DFT (r2SCAN) gives Ir3La in R-3m a states at the Fermi level per eV per atom of its element (La 5d) of 0.27, a states at the Fermi level per eV per atom of its element (La 4f) of 0.065 and a states at the Fermi level per eV per atom of its element (Ir 5d) of 0.87.